Simulation summary

HSE06 + SOC run on In4Se3 in Pnnm, No. 58 finished: undoped Seebeck coefficient (a, 300 K) = -511 μV/K, undoped Seebeck coefficient (a, 600 K) = -298 μV/K, undoped Seebeck coefficient (a, 900 K) = -258 μV/K, undoped Seebeck coefficient (b, 900 K) = -76 μV/K
r²SCAN run on ordered Ga0.2Al0.8P in Imm2, No. 44 finished: energy above hull = 2 meV/atom, cohesive energy = 4.11 eV/atom, density = 2.69 g/cm³
mBEEF run on RbI2 in I4/mmm, No. 139 finished: energy of formation = -1.29 eV/atom
r²SCAN run on ordered Cd0.25Mg0.75S0.5Te0.5 in Pm, No. 6, (001) biaxial strain, ε∥ = +1.5%, ε⊥ = 0 finished: energy relative to the unstrained cell = 4.092 meV/atom, mean in-plane stress, positive in tension = 1.484 GPa